Calculated properties

Q: What does DFT-PBEsol give for Ba2Cd2Au4ZnAg (C222, orthorhombic)?
A: The lowest zone-center optical phonon frequency (negative if imaginary) is 27.57 cm-1.

Task: estimate the DFT-r2SCAN result for Ag3TaS3Te (R3m, rhombohedral).
Answer: lowest zone-center optical phonon frequency (negative if imaginary) 38.49 cm-1, average lattice thermal conductivity at 300 K 1.804 W/m-K, lattice contribution to the thermal conductivity normal to the c axis at 300 K 1.875 W/m-K, lattice thermal conductivity parallel to c (300 K) 1.663 W/m-K and average lattice thermal conductivity of the isotopically pure crystal at 300 K 1.810 W/m-K

Task: estimate the DFT-HSE06 result for Ca2In3GaTe8 (Pm) (+1.2% biaxial strain in the (010) plane).
Answer: lowest zone-center optical phonon frequency (negative if imaginary) 20.86 cm-1

Q: What does DFT-HSE06 give for Ir4P4Te3S (R3, rhombohedral) (biaxially strained by +3% in the (0001) plane, cell otherwise fixed)?
A: The lowest zone-center optical phonon frequency (negative if imaginary) is 96.91 cm-1.

Q: What does optB88-vdW give for Pd2Ga3 (P-3m1, trigonal) (remark: doubtful: the pseudopotential, basis or grid may have caused an error)?
A: The lowest zone-center optical phonon frequency (negative if imaginary) is 109.0 cm-1.

Task: estimate the r2SCAN+D3(BJ) result for Bi2OS2 (P4/nmm) (-1.5% biaxial strain in the (110) plane).
Answer: lowest zone-center optical phonon frequency (negative if imaginary) 25.72 cm-1

Task: estimate the DFT-PBEsol result for calcium indate (P21/m, monoclinic).
Answer: lowest zone-center optical phonon frequency (negative if imaginary) 88.40 cm-1, average high-frequency dielectric constant 4.195 and isotropically averaged refractive index n(λ → ∞) 2.048

Q: What does DFT-HSE06 give for P-Ti3AlC (ε_biax = +2.4% in the (001) plane)?
A: The lowest zone-center optical phonon frequency (negative if imaginary) is 198.7 cm-1.

Task: estimate the DFT-PBEsol result for TiHfAu (P4/nmm, tetragonal).
Answer: lowest zone-center optical phonon frequency (negative if imaginary) 78.66 cm-1, phonon contribution to the basal-plane electrical resistivity at 300 K 57.27 μΩ-cm, ρph(300 K) along c 140.4 μΩ-cm, λep 0.994 and mean free path of electrons at 300 K 1.793 nm

Task: estimate the DFT-r2SCAN result for ScZrRuCo (F-43m, cubic) (remark: doubtful: a missing or small moment may come from starting with too little spin, or none).
Answer: lowest zone-center optical phonon frequency (negative if imaginary) 182.8 cm-1

Task: estimate the DFT-r2SCAN result for chalcopyrite copper indium telluride.
Answer: lowest zone-center optical phonon frequency (negative if imaginary) 51.28 cm-1, average lattice thermal conductivity at 300 K 7.874 W/m-K, lattice contribution to the thermal conductivity normal to the c axis at 300 K 7.913 W/m-K and average lattice thermal conductivity of the isotopically pure crystal at 300 K 7.973 W/m-K
In experiments on it, the thermal conductivity is 4.9 W/(m K) (chalcopyrite, 300 K).

Q: What does DFT-PBEsol give for CuAu2Zn (I-4m2)?
A: The lowest zone-center optical phonon frequency (negative if imaginary) is 88.36 cm-1, the phonon contribution to the basal-plane electrical resistivity at 300 K is 6.641 μΩ-cm, the ρph(300 K) along c is 5.656 μΩ-cm, the λep is 0.338 and the mean free path of electrons at 300 K is 14.01 nm.